When K2ZnSi in Cmcm is calculated with DFT-r2SCAN, the density is 2.33 g/cm³, the energy above competing phases is 0 meV/atom and the cohesive energy is 2.06 eV/atom.
We ran DFT-r2SCAN on ScReB4 in Cmmm and found that its volume is 9.7 Å³/atom.